First-principles data

According to DFT-r2SCAN, the Fe-Co compound Fe₄Co [Fmmm] has a Fe 3d partial density of states at the Fermi level per eV per Fe atom of 0.45 and a Co 3d partial density of states at the Fermi level per eV per Co atom of 0.21.

According to DFT-r2SCAN, HfTi2Ni3PdAs4 [Pm] has a Hf 5d partial density of states at the Fermi level per eV per Hf atom of 0.15, a Ti 3d partial density of states at the Fermi level per eV per Ti atom of 0.34, a Ni 3d partial density of states at the Fermi level per eV per Ni atom of 0.14, a Pd 4d partial density of states at the Fermi level per eV per Pd atom of 0.058, an As 4s partial density of states at the Fermi level per eV per As atom of 0.003 and an As 4p partial density of states at the Fermi level per eV per As atom of 0.057.

According to DFT-r2SCAN, Cu [Fm-3m] has a Cu 3d partial density of states at the Fermi level per eV per Cu atom of 0.097.

At the DFT-r2SCAN level, Sc₂Ta₃C₄ (scandium tantalum carbide) [C2/m] shows a Sc 3d partial density of states at the Fermi level per eV per Sc atom of 0.42, a Ta 5d partial density of states at the Fermi level per eV per Ta atom of 0.45 and a C 2p partial density of states at the Fermi level per eV per C atom of 0.11.

According to DFT-r2SCAN, La3Rh2Pd2Sn4 [Immm] has a La 5d partial density of states at the Fermi level per eV per La atom of 0.73, a La 4f partial density of states at the Fermi level per eV per La atom of 0.068, a Rh 4d partial density of states at the Fermi level per eV per Rh atom of 0.40, a Pd 4d partial density of states at the Fermi level per eV per Pd atom of 0.17, a Sn 5s partial density of states at the Fermi level per eV per Sn atom of 0.016 and a Sn 5p partial density of states at the Fermi level per eV per Sn atom of 0.37.

According to DFT-r2SCAN, the Sc-Au-Zn compound Sc₃Au₂Zn₇ [R3̄m] has a Sc 3d partial density of states at the Fermi level per eV per Sc atom of 1.59, an Au 5d partial density of states at the Fermi level per eV per Au atom of 0.073 and a Zn 3d partial density of states at the Fermi level per eV per Zn atom of 0.015.

According to DFT-r2SCAN, Cu3ZnTe4 [P-43m] has a Cu 3d partial density of states at the Fermi level per eV per Cu atom of 0.32, a Zn 3d partial density of states at the Fermi level per eV per Zn atom of 0.019, a Te 5s partial density of states at the Fermi level per eV per Te atom of 0.008 and a Te 5p partial density of states at the Fermi level per eV per Te atom of 0.79.

At the DFT-r2SCAN level, ZnMnTiS₄ (zinc manganese titanium sulfide) [Imma] shows a Zn 3d partial density of states at the Fermi level per eV per Zn atom of 0.008, a Mn 3d partial density of states at the Fermi level per eV per Mn atom of 0.37, a Ti 3d partial density of states at the Fermi level per eV per Ti atom of 0.76 and a S 3p partial density of states at the Fermi level per eV per S atom of 0.18.

At the DFT-r2SCAN level, the Hf-Rh-Ir-Sn compound HfRhIrSn [F4̄3m] shows a Hf 5d partial density of states at the Fermi level per eV per Hf atom of 0.23, a Rh 4d partial density of states at the Fermi level per eV per Rh atom of 0.59, an Ir 5d partial density of states at the Fermi level per eV per Ir atom of 0.51, a Sn 5s partial density of states at the Fermi level per eV per Sn atom of 0.042 and a Sn 5p partial density of states at the Fermi level per eV per Sn atom of 0.22.

According to DFT-r2SCAN, SrAlSi (strontium aluminum silicide) [P6₃/mmc] has a Sr 4d partial density of states at the Fermi level per eV per Sr atom of 0.63, an Al 3p partial density of states at the Fermi level per eV per Al atom of 0.28 and a Si 3p partial density of states at the Fermi level per eV per Si atom of 0.17.

At the r²SCAN+rVV10 level, Y4Bi2Sb [I-42d] shows an Y 4d partial density of states at the Fermi level per eV per Y atom of 0.63, a Bi 6s partial density of states at the Fermi level per eV per Bi atom of 0.005, a Bi 6p partial density of states at the Fermi level per eV per Bi atom of 0.057, a Sb 5s partial density of states at the Fermi level per eV per Sb atom of 0.005 and a Sb 5p partial density of states at the Fermi level per eV per Sb atom of 0.054.

At the DFT-r2SCAN level, the Ca-Au compound CaAu₁₂ [I4/mmm] shows a Ca 3d partial density of states at the Fermi level per eV per Ca atom of 0.20 and an Au 5d partial density of states at the Fermi level per eV per Au atom of 0.071.

According to DFT-r2SCAN, CaFeCoSi₂ (calcium iron cobalt silicide) [I4̄m2] has a Ca 3d partial density of states at the Fermi level per eV per Ca atom of 0.24, a Fe 3d partial density of states at the Fermi level per eV per Fe atom of 1.09, a Co 3d partial density of states at the Fermi level per eV per Co atom of 0.55 and a Si 3p partial density of states at the Fermi level per eV per Si atom of 0.17.

At the DFT-r2SCAN level, Cu4Te2SeS [I-42m] shows a Cu 3d partial density of states at the Fermi level per eV per Cu atom of 0.39, a Te 5s partial density of states at the Fermi level per eV per Te atom of 0.016, a Te 5p partial density of states at the Fermi level per eV per Te atom of 0.96, a Se 4p partial density of states at the Fermi level per eV per Se atom of 0.70 and a S 3p partial density of states at the Fermi level per eV per S atom of 0.49.

According to r²SCAN+rVV10, LiCl₂F₈ [C2/c] has a Cl 3p partial density of states at the Fermi level per eV per Cl atom of 0.56 and a F 2p partial density of states at the Fermi level per eV per F atom of 0.19.

At the DFT-r2SCAN level, K₂PuHfS₄ (potassium plutonium hafnium sulfide) [P2/m] shows a Pu 6d partial density of states at the Fermi level per eV per Pu atom of 0.27, a Pu 5f partial density of states at the Fermi level per eV per Pu atom of 1.73, a Hf 5d partial density of states at the Fermi level per eV per Hf atom of 0.71 and a S 3p partial density of states at the Fermi level per eV per S atom of 0.043.

According to DFT-r2SCAN, TlAg₆O₁₁N [Fmm2] has a Tl 6s partial density of states at the Fermi level per eV per Tl atom of 0.00, a Tl 6p partial density of states at the Fermi level per eV per Tl atom of 0.071, an Ag 4d partial density of states at the Fermi level per eV per Ag atom of 0.58, a N 2p partial density of states at the Fermi level per eV per N atom of 0.007 and an O 2p partial density of states at the Fermi level per eV per O atom of 0.41.

According to DFT-r2SCAN, the Zr-Cu-In compound Zr₅CuIn₃ [P6̄2m] has a Zr 4d partial density of states at the Fermi level per eV per Zr atom of 1.18, a Cu 3d partial density of states at the Fermi level per eV per Cu atom of 0.19, an In 5s partial density of states at the Fermi level per eV per In atom of 0.017 and an In 5p partial density of states at the Fermi level per eV per In atom of 0.26.

At the DFT-r2SCAN level, the Mg-Ga-Sn compound Mg₁₄GaSn [Amm2] shows a Ga 4s partial density of states at the Fermi level per eV per Ga atom of 0.084, a Ga 4p partial density of states at the Fermi level per eV per Ga atom of 0.38, a Sn 5s partial density of states at the Fermi level per eV per Sn atom of 0.049 and a Sn 5p partial density of states at the Fermi level per eV per Sn atom of 0.47.

According to DFT-r2SCAN, the Sr-Mg-Ag compound Sr₄MgAg₃ [Pmm2] has a Sr 4d partial density of states at the Fermi level per eV per Sr atom of 0.70 and an Ag 4d partial density of states at the Fermi level per eV per Ag atom of 0.024.

According to DFT-r2SCAN, Sr2Ni8P [Amm2] has a Sr 4d partial density of states at the Fermi level per eV per Sr atom of 0.17, a Ni 3d partial density of states at the Fermi level per eV per Ni atom of 0.70 and a P 3p partial density of states at the Fermi level per eV per P atom of 0.38.

At the DFT-r2SCAN level, the Y-Cu-Al compound YCu₃Al₂ [P6/mmm] shows an Y 4d partial density of states at the Fermi level per eV per Y atom of 0.90, a Cu 3d partial density of states at the Fermi level per eV per Cu atom of 0.11 and an Al 3p partial density of states at the Fermi level per eV per Al atom of 0.42.

According to DFT-r2SCAN, the Pt-In-Al compound Pt₉In₂Al [P4/mmm] has a Pt 5d partial density of states at the Fermi level per eV per Pt atom of 0.79, an In 5s partial density of states at the Fermi level per eV per In atom of 0.16, an In 5p partial density of states at the Fermi level per eV per In atom of 0.11 and an Al 3p partial density of states at the Fermi level per eV per Al atom of 0.11.

At the DFT-r2SCAN level, Sc5CS5 [C2/m] shows a Sc 3d partial density of states at the Fermi level per eV per Sc atom of 0.40, a C 2p partial density of states at the Fermi level per eV per C atom of 0.046 and a S 3p partial density of states at the Fermi level per eV per S atom of 0.030.

At the r²SCAN+rVV10 level, La₇GeBi₂N₂ [I4/mmm] shows a N 2p partial density of states at the Fermi level per eV per N atom of 0.065.

At the DFT-r2SCAN level, Ni₆Zn₅Si (nickel zinc silicide) [Immm] shows a Ni 3d partial density of states at the Fermi level per eV per Ni atom of 0.44, a Zn 3d partial density of states at the Fermi level per eV per Zn atom of 0.009 and a Si 3p partial density of states at the Fermi level per eV per Si atom of 0.38.

At the DFT-r2SCAN level, Mn2Co2NiIrAl2 [P-4m2] shows a Mn 3d partial density of states at the Fermi level per eV per Mn atom of 0.35, a Co 3d partial density of states at the Fermi level per eV per Co atom of 0.28, a Ni 3d partial density of states at the Fermi level per eV per Ni atom of 0.11, an Ir 5d partial density of states at the Fermi level per eV per Ir atom of 0.33 and an Al 3p partial density of states at the Fermi level per eV per Al atom of 0.13.

At the DFT-r2SCAN level, CuAg₃Sb₃Se₈ [R3̄m] shows an Ag 4d partial density of states at the Fermi level per eV per Ag atom of 0.097, a Cu 3d partial density of states at the Fermi level per eV per Cu atom of 0.69, a Sb 5s partial density of states at the Fermi level per eV per Sb atom of 0.15, a Sb 5p partial density of states at the Fermi level per eV per Sb atom of 0.076 and a Se 4p partial density of states at the Fermi level per eV per Se atom of 0.45.

According to DFT-r2SCAN, Y2MgAl3 [P63/mmc] has an Y 4d partial density of states at the Fermi level per eV per Y atom of 1.22 and an Al 3p partial density of states at the Fermi level per eV per Al atom of 0.33.

According to DFT-r2SCAN, YRhPt [Imma] has an Y 4d partial density of states at the Fermi level per eV per Y atom of 0.57, a Rh 4d partial density of states at the Fermi level per eV per Rh atom of 0.84 and a Pt 5d partial density of states at the Fermi level per eV per Pt atom of 0.47.

According to DFT-r2SCAN, PuRuB₂ (plutonium ruthenium boride) [Pnma] has a Pu 6d partial density of states at the Fermi level per eV per Pu atom of 0.25, a Pu 5f partial density of states at the Fermi level per eV per Pu atom of 1.28, a Ru 4d partial density of states at the Fermi level per eV per Ru atom of 0.33 and a B 2p partial density of states at the Fermi level per eV per B atom of 0.071.

At the DFT-r2SCAN level, the Sc-Hf-Al compound Sc₅HfAl₃ [P6₃/mcm] shows a Sc 3d partial density of states at the Fermi level per eV per Sc atom of 1.16, a Hf 5d partial density of states at the Fermi level per eV per Hf atom of 0.85 and an Al 3p partial density of states at the Fermi level per eV per Al atom of 0.21.